Calculated properties

When CaTi2NbIn2 in P4/mmm (spin-orbit: if heavy) is calculated with DFT (r2SCAN), the ω_log (r2SCAN, with any SOC correction) is 14.1 meV, the clean-limit London penetration depth (r2SCAN, with any spin-orbit correction) is 67 nm, the clean-limit coherence length (r2SCAN, with any SOC correction) is 202 nm, the relative width of the superconducting gap distribution on the Fermi surface in r2SCAN, with any spin-orbit coupling correction is 57 %, the r2SCAN λ⟨ω²⟩ with spin-orbit correction where applied is 173 meV² and the thermodynamic critical field Hc at 0 K is 19 mT.